Computed values

Task: estimate the r²SCAN+rVV10 result for Li3La2NpSe6 [#12].
Answer: energy above the convex hull 32 meV per atom, atomisation energy per atom 4.74 eV/atom, volumetric mass density 5.55 g/cm³ and formation energy with SOC -1.857 eV/atom

Q: What does r²SCAN+U+rVV10 give for WMo2Cl12 [P-31m]?
A: The energy above the convex hull is 0.0 meV per atom and the volumetric mass density is 3.56 g/cm³.

Q: What does DFT (r2SCAN) give for Gd3CuSnS7 [#173]?
A: The energy above the convex hull is 0.0 meV per atom, the atomisation energy per atom is 4.98 eV/atom, the volumetric mass density is 5.57 g/cm³ and the formation energy with SOC is -1.649 eV/atom.
When it is measured, the density is 5.69 g/cm³ (hexagonal, calculated from X-ray cell).

Task: estimate the r²SCAN+U+rVV10 result for WOI3 [P42/mnm].
Answer: energy above the convex hull 17 meV per atom and volumetric mass density 6.32 g/cm³

Task: estimate the DFT (r2SCAN) result for K3ReO4 [I-42m].
Answer: energy above the convex hull 8 meV per atom, atomisation energy per atom 4.52 eV/atom, volumetric mass density 4.13 g/cm³ and formation energy with SOC -1.832 eV/atom

Q: What does DFT (r2SCAN) give for LiPuS2 [#166]?
A: The energy above the convex hull is 14 meV per atom, the atomisation energy per atom is 4.59 eV/atom, the volumetric mass density is 6.07 g/cm³ and the formation energy with SOC is -1.891 eV/atom.

Q: What does r²SCAN+U give for Sr2CuPdO4 [#123]?
A: The energy above the convex hull is 39 meV per atom and the volumetric mass density is 6.23 g/cm³.

Q: What does r²SCAN+rVV10 give for TaIBr3 [#71]?
A: The energy above the convex hull is 7 meV per atom, the atomisation energy per atom is 3.77 eV/atom, the volumetric mass density is 5.88 g/cm³ and the formation energy with SOC is -0.912 eV/atom.

Task: estimate the r²SCAN+U result for CrTiAsO6 [#163].
Answer: energy above the convex hull 84 meV per atom and volumetric mass density 5.09 g/cm³

Q: What does DFT (r2SCAN) give for Ca9O2F14 [#147]?
A: The energy above the convex hull is 44 meV per atom, the atomisation energy per atom is 5.51 eV/atom and the volumetric mass density is 3.01 g/cm³.

Q: What does r²SCAN+rVV10 give for Rb2OsBr2Cl4 [#69]?
A: The energy above the convex hull is 3 meV per atom, the atomisation energy per atom is 3.42 eV/atom, the volumetric mass density is 4.37 g/cm³ and the formation energy with SOC is -1.379 eV/atom.

Task: estimate the r²SCAN+rVV10 result for Ba2AgBi [#225].
Answer: energy above the convex hull 48 meV per atom, atomisation energy per atom 3.33 eV/atom, volumetric mass density 6.76 g/cm³ and formation energy with SOC -0.784 eV/atom